GdLu2Al5O12 (I4_1/acd, no. 142) was studied in r2SCAN+rVV10 (remark: the magnetic order is undecided), where its total spin moment per formula unit equals 7.0 μB.
Within DFT-r2SCAN, W2ReSi (P4_2/mmc, no. 131) is found to have a magnetic moment per formula unit of 0.00 μB.